SCAN run on monoclinic ordered WSe1.25S0.25Te0.5 [Cm, no. 8] (remark: doubtful: it includes the strain energy of another functional's geometry) finished: mixing enthalpy with respect to Imm2 W2S3Te and Imm2 W2Se3Te = 4.515 meV per atom